Ba<sub>2</sub>IrO<sub>5</sub> (space group Pnma) was studied in r2SCAN, where its average on-site harmonic force constant for barium equals 92 N/m, its average on-site harmonic force constant for iridium equals 714 N/m and its average on-site harmonic force constant for oxygen equals 178 N/m. CaLa2Te4 (space group I-42d) was studied in r2SCAN+rVV10, where its Ca phonon band center equals 133 1/cm, its La phonon band center equals 97 1/cm and its Te phonon band center equals 96 1/cm. Pd8Au2Al (space group C2/m) was studied in r2SCAN, where its Pd-4d N(E<sub>F</sub>) per eV per Pd atom equals 1.00, its Au-5d N(E<sub>F</sub>) per eV per Au atom equals 0.22 and its Al-3p N(E<sub>F</sub>) per eV per Al atom equals 0.15. Within r2SCAN, La<sub>4</sub>ScSbSe<sub>2</sub> (space group P2/m) (constrained to the La<sub>4</sub>BiSbSe<sub>2</sub> lattice) is found to have an elastic Debye temperature θ<sub>D</sub> of 140.5 K. Cs2ScI5 (space group P4/mmm) (+1.5% uniaxial strain along [001]) was studied in MS-PBEl, where its strain energy equals 0.899 meV atom⁻¹ and its uniaxial stress (+ tensile, − compressive) equals 0.338 GPa. HfNiGe (space group Pnma) (constrained to the TiNiGe lattice) was studied in vdW-DF-cx, where its N(E) within ~0.4 eV of E<sub>F</sub> equals 0.355 states/eV per atom. CaScGa<sub>2</sub> (space group P4/mmm) was studied in r2SCAN, where its R(450 nm) equals 56 %, its R(550 nm) equals 58 %, its R(633 nm) equals 55 % and its R(650 nm) equals 54 %. CoAlGe (space group Pnma) was studied in r2SCAN, where its N(E) within ~0.4 eV of E<sub>F</sub> equals 0.494 states/eV per atom.